Crystal & Space group & Method & Result \\
\hline
β-MnB & - & DFT-PBEsol & cell volume V 64.64 Å³; number of atoms in the cell 8 \\
orthorhombic GeSiC & Ima2, no. 46 & DFT-PBEsol & cell volume V (Z = 4) 162.0 Å³ \\
orthorhombic In3Al2Sb2As3 & Imm2, no. 44 & DFT-PBEsol & cell volume V 567.8 Å³; number of formula units Z 2 \\
cubic Ti-Pd-In compound Ti6PdIn & Pm-3, no. 200 & DFT-PBEsol & cell volume V 131.0 Å³; number of atoms in the cell 8 \\